DFT results

According to HSE06, Sr3Th3NpN8 (R-3m) has a computed band gap of 2.4 eV.
At the r²SCAN level, GaAs(110) contacted by Rh₂Ge shows an interface energy E_int of 0.62 J/m².
According to r²SCAN, AgLa₄ (I4/m, tetragonal) has a magnetic moment per atom of 0.0 μB per atom.
At the r²SCAN level, the 119Sn Mössbauer spectrum of ScRhCuSn (F-43m) shows a Sn Mössbauer shift δ (w.r.t. CaSnO₃ or SnO₂) of 1.33 mm/s and a tin quadrupole splitting Δ of 0.00 mm/s.
According to r²SCAN, skutterudite Ir₂Sn₃Se₃ has a mn* parallel to the (001) plane of 0.39 m0 and an electron mass parallel to the c-axis of 0.31 m0.
According to r²SCAN, SnV2O6 (C2/m) has a V/N of 11 Å^3/atom.
At the r²SCAN level, the (201̄) surface plane of Ga₂Ag₂Se₃S (C2, monoclinic) (Ag termination above S, from the bulk band edges) shows a VBM depth below vacuum of 5.6 eV.
At the PBE0 level, gamma-Ni₃₁Si₁₂ shows a compression modulus of 220 GPa.
According to r²SCAN, Sc2Co2Sn (Cmmm) has a V/N of 18 Å^3/atom.
At the r²SCAN level, SiO₂ (Imma, orthorhombic) shows a hole mass along the a-axis of 0.97 m0 and a hole eff. mass (c direction) of 2.0 m0.
At the r²SCAN level, Nb2V4W5 (P-1) shows a nearest-neighbour bond length d(V–W) of 2.60 Å and a nearest-neighbour bond length d(Nb–V) of 2.65 Å.
At the r2SCAN+rVV10 level, Ba5PdI4 (C2/m) shows a mean Ba Bader volume of 32.1 Å3, a mean Pd Bader volume of 52.5 Å3 and a mean I Bader volume of 50.8 Å3.
According to r2SCAN+U, Cr₂LiAsO₆ (R3, rhombohedral) has a convex hull distance ΔE_hull of 29 meV atom⁻¹ and a theoretical density of 4.91 g/cm^3.
At the r²SCAN level, Ca2GaSn (P21/m) shows a real part of the dielectric constant at a wavelength of 633 nm of 7.0 and an Im(ε) at 633 nm of 20.
At the r²SCAN level, LaCa₅ (P4/mmm, tetragonal) shows a (ρλ)_max (worst transport axis) of 35.4 ×10⁻¹⁶ Ω m² and a transport spin polarization of -37 %.
According to PBEsol, MgCN₂ (R3̄m, rhombohedral) (-1% axial strain in the [0001] direction) has an electron effective mass of 0.95 m0.